Within r²SCAN+SOC, holes in InAlSe2 [I4/mcm] (remark: The undoped crystal's own electrons and holes change the coefficient by 10 μV/K or more up to 10²¹ per cm³ at 300 K, up to 10²¹ at 600 K and up to 10²¹ at 900 K, and the second set's often at heavier doping and lower temperature too. Those values, of which some even have their sign reversed, hang on the overlap, and on giving electrons and holes the same relaxation time. r2SCAN can close a real gap. HSE06 gives these bands no gap) is found to have a Seebeck coefficient at 600 K and a carrier concentration of 1e+18 cm⁻³ of 0 μV K⁻¹, a Seebeck coefficient at 600 K and a carrier concentration of 1e+19 cm⁻³ of 1 μV K⁻¹, a Seebeck coefficient at 600 K and a carrier concentration of 1e+20 cm⁻³ of 9 μV K⁻¹ and a Seebeck coefficient at 600 K and a carrier concentration of 1e+21 cm⁻³ of 52 μV K⁻¹.

ordered LaAl0.25Ga0.75 [Cm] was studied in PBEsol (remark: without LO-TO splitting), where its highest optical phonon frequency at Γ equals 287 cm^-1.